Compound, Space group, System, Theory, Remark, Interaction energy of the pair (negative for attraction) [eV]
Zr6V5BiC2, Cm, close pair, DFT (PBEsol), doubtful: the reference from which the result counts may be unsound, 0.070
Ag8PdZnAl2, I4mm, far pair, HISS, doubtful: it includes the strain energy of another functional's geometry, 0.168